Computed values

According to r2SCAN meta-GGA, orthorhombic LaN4Th3 (Cmmm) has an average QTAIM charge of La of 1.51 e, an average QTAIM charge of Th of 2.04 e and an average QTAIM charge of N of -1.91 e.
According to r2SCAN meta-GGA, triclinic Ba2Co2Ge2N (P-1) has an average QTAIM charge of Ba of 1.25 e, an average QTAIM charge of Co of 0.02 e, an average QTAIM charge of Ge of -0.62 e and an average QTAIM charge of N of -1.30 e.
According to r2SCAN meta-GGA, monoclinic As2Pd6Zn (C2/m) has an average QTAIM charge of Pd of -0.15 e, an average QTAIM charge of Zn of 0.61 e and an average QTAIM charge of As of 0.16 e.
According to r2SCAN meta-GGA, Mg2Al3Ge (R-3m) has an average QTAIM charge of Mg of 1.54 e, an average QTAIM charge of Al of -0.29 e and an average QTAIM charge of Ge of -2.23 e.
At the r2SCAN meta-GGA level, monoclinic Ge4PtRh (C2/c) shows an average QTAIM charge of Rh of -0.60 e, an average QTAIM charge of Pt of -0.87 e and an average QTAIM charge of Ge of 0.37 e.
At the r2SCAN meta-GGA level, orthorhombic Ir2PdV (Ama2) shows an average QTAIM charge of V of 1.37 e, an average QTAIM charge of Ir of -0.53 e and an average QTAIM charge of Pd of -0.30 e.
At the r2SCAN meta-GGA level, orthorhombic RuScY2 (Pnma) shows an average QTAIM charge of Y of 1.16 e, an average QTAIM charge of Sc of 0.87 e and an average QTAIM charge of Ru of -3.20 e.
At the r2SCAN+U+rVV10 level, Rb3Mn2GeBr9 (P-3m1) shows an average QTAIM charge of Rb of 0.88 e, an average QTAIM charge of Mn of 1.36 e, an average QTAIM charge of Ge of 1.04 e and an average QTAIM charge of Br of -0.71 e.
According to r2SCAN meta-GGA, tetragonal GaZn7 (I4/mmm) has an average QTAIM charge of Zn of 0.02 e and an average QTAIM charge of Ga of -0.14 e.
According to r2SCAN meta-GGA, MgAu2In (Fm-3m) has an average QTAIM charge of Mg of 1.64 e, an average QTAIM charge of Au of -1.14 e and an average QTAIM charge of In of 0.64 e.
At the r2SCAN meta-GGA level, orthorhombic CuF6LiRb (Imma) shows an average QTAIM charge of Rb of 0.94 e, an average QTAIM charge of Li of 0.92 e, an average QTAIM charge of Cu of 1.81 e and an average QTAIM charge of F of -0.61 e.
At the r2SCAN meta-GGA level, cubic B6Ce2Ni21 (Fm-3m) shows an average QTAIM charge of Ce of 1.21 e, an average QTAIM charge of Ni of -0.02 e and an average QTAIM charge of B of -0.33 e.
According to r2SCAN meta-GGA, orthorhombic Cu5GaLa6 (Cmmm) has an average QTAIM charge of La of 1.20 e, an average QTAIM charge of Cu of -1.19 e and an average QTAIM charge of Ga of -1.26 e.
At the r2SCAN meta-GGA level, tetragonal As4CuLa2Pt3 (P-4m2) shows an average QTAIM charge of La of 1.67 e, an average QTAIM charge of Pt of -0.83 e, an average QTAIM charge of Cu of 0.11 e and an average QTAIM charge of As of -0.24 e.
At the r2SCAN meta-GGA level, tetragonal As2Ba2O2Zn3 (I4/mmm) shows an average QTAIM charge of Ba of 1.45 e, an average QTAIM charge of Zn of 0.74 e, an average QTAIM charge of As of -1.19 e and an average QTAIM charge of O of -1.37 e.
According to r2SCAN meta-GGA, monoclinic Ni2PdTe2 (C2/c) has an average QTAIM charge of Ni of 0.13 e, an average QTAIM charge of Pd of -0.23 e and an average QTAIM charge of Te of -0.02 e.